Formula	Symmetry	Theory	V/N [Å^3/atom]
SrRhIn₂Al₂	Pmma	r²SCAN	21.6
GdB₂O₄(OH)	P2₁	r²SCAN	10.0
YScO₃	P6₃/mmc	GGA-PBEsol	13.3
ZnTiSb2O6	P1	r²SCAN	13.6